We ran r²SCAN on NaBrO3 [P213] and found that its cell volume V is 297.0 Å³ and its number of atoms in the cell is 20.
We ran r2SCAN+rVV10 on monoclinic Rb$_2$LaYTe$_4$ [P2/m, #10] and found that its volume of the unit cell is 309.2 Å³, its number of atoms in the cell is 8 and its volume per atom is 38.65 Å³.
When hexagonal NaMo$_3$Se$_3$ [P6$_3$/mmc, #194] is calculated with r2SCAN+rVV10, the unit-cell volume (Z = 2) is 314.0 Å³.
When tetragonal Ni$_6$CuAgAl$_4$ [I4/mmm, #139] is calculated with LDA, the volume of the unit cell is 276.6 Å³ and the number of atoms in the cell is 24.
We ran BLYP on trigonal rubidium iron molybdate [P$\bar{3}$m1, #164] and found that its conventional cell volume is 234.1 Å³ and its number of formula units Z is 1.
When CsCl-type RuSi [Pm-3m] is calculated with GGA-PBEsol, the volume of the unit cell is 24.69 Å³, the number of formula units Z is 1 and the volume per atom is 12.34 Å³.
When NaO4I [F-43m] is calculated with MACE-MPA-0 (machine-learned potential), the volume of the unit cell is 561.1 Å³ and the number of atoms in the cell is 24.
When monoclinic W$_3$Se$_2$S$_3$Te [Cm, #8] is calculated with rev-vdW-DF2, the volume of the unit cell (18 atoms) is 363.3 Å³ and the volume per atom is 20.18 Å³.
When trigonal Fe$_5$Co [P$\bar{3}$m1, #164] is calculated with GGA-PBE, the unit cell volume (Z = 1) is 65.75 Å³.
We ran GGA-PBEsol on tetragonal YHfPt$_2$ [P4/mmm, #123] and found that its cell volume is 77.53 Å³ and its number of atoms in the cell is 4.
When tetragonal InSn [P4/mmm, #123] is calculated with HSE06, the unit-cell volume (2 atoms) is 54.32 Å³ and the volume per atom is 27.16 Å³.
We ran r²SCAN on tetragonal LiGa$_3$As$_2$Te$_2$ [P$\bar{4}$m2, #115] and found that its unit cell volume is 207.8 Å³ and its number of formula units Z is 1.
We ran PET-OMAD-S (machine-learned potential) on monoclinic PbSnSSe [P2$_1$/m, #11] and found that its cell volume V (8 atoms) is 208.0 Å³.
When Fr2KBiH2F4 [I4/mmm] is calculated with r²SCAN, the cell volume is 449.3 Å³ and the number of formula units Z is 2.
We ran r2SCAN+rVV10 on monoclinic bismuth triborate [C2, #5] and found that its unit cell volume (Z = 2) is 216.2 Å³ and its volume per atom is 10.81 Å³.
When BiSF [P63mc] is calculated with HSE06+D3(BJ), the unit cell volume (6 atoms) is 124.4 Å³.
When cubic Au$_3$Si [Pm$\bar{3}$m, #221] is calculated with vdW-DF-cx, the unit cell volume is 67.36 Å³ and the number of formula units Z is 1.
We ran r2SCAN+rVV10 on hexagonal InTaS$_2$ [P$\bar{6}$m2, #187] and found that its cell volume V is 81.96 Å³ and its number of formula units Z is 1.
When rhombohedral AlGa$_3$H$_{12}$ [R$\bar{3}$m, #166] is calculated with AM05, the cell volume V (hexagonal axes) is 598.0 Å³ and the number of atoms in the cell is 48.
When ZrGe [Pnma] is calculated with LDA, the unit cell volume (8 atoms) is 144.8 Å³.
We ran PET-OMAD-S (machine-learned potential) on ZrTiWSi6 [P2] and found that its unit-cell volume (9 atoms) is 129.2 Å³.
When orthorhombic Ac$_3$GeSe$_2$ [Immm, #71] is calculated with r2SCAN+rVV10, the volume of the conventional unit cell is 391.4 Å³, the number of atoms in the cell is 12 and the volume per atom is 32.62 Å³.
When two-layer pseudowollastonite (calcium metasilicate) [C2/c, #15] is calculated with r²SCAN, the volume of the unit cell (Z = 12) is 790.8 Å³.
When tetragonal Ba$_2$NbZrO$_6$ [P4/mmm, #123] is calculated with MACE-MPA-0 (machine-learned potential), the conventional cell volume (10 atoms) is 148.7 Å³.
We ran PET-OMAD-S (machine-learned potential) on KNaSbNbO6 [F-43m] and found that its unit cell volume (40 atoms) is 497.1 Å³.
When rhombohedral Rh$_2$Cu$_3$ [R$\bar{3}$m, #166] is calculated with r²SCAN, the cell volume V (hexagonal axes) is 201.1 Å³, the number of formula units Z is 3 and the volume per atom is 13.40 Å³.
When MnV2S4 [C2/m] is calculated with r2SCAN+rVV10, the cell volume is 238.7 Å³ and the number of atoms in the cell is 14.
We ran Stillinger-Weber (force field) on cubic Zn$_4$S$_3$Se [P$\bar{4}$3m, #215] and found that its unit cell volume is 166.5 Å³ and its number of atoms in the cell is 8.
We ran r²SCAN on trigonal HfV$_8$Mo$_2$W [P3m1, #156] and found that its unit-cell volume (12 atoms) is 175.4 Å³.
We ran r²SCAN on orthorhombic Y$_2$NiPt [Pmc2$_1$, #26] and found that its volume of the conventional unit cell is 169.4 Å³, its number of formula units Z is 2 and its volume per atom is 21.18 Å³.
We ran HSE06 on forsterite (magnesium orthosilicate) [Pnma, #62] and found that its conventional cell volume (Z = 4) is 289.8 Å³ and its volume per atom is 10.35 Å³.
We ran GGA-PBEsol on orthorhombic VPt$_2$Si$_3$ [Pmc2$_1$, #26] and found that its unit cell volume is 169.2 Å³ and its number of formula units Z is 2.